DFT-r2SCAN run on orthorhombic YNiSn (#62) finished: heat capacity at constant volume (50 K) = 26.7 J/(mol K), heat capacity at constant volume (100 K) = 54.0 J/(mol K), heat capacity at constant volume (200 K) = 68.7 J/(mol K), heat capacity at constant volume (298 K) = 72.0 J/(mol K), heat capacity at constant volume (600 K) = 74.1 J/(mol K), heat capacity at constant volume (1000 K) = 74.7 J/(mol K)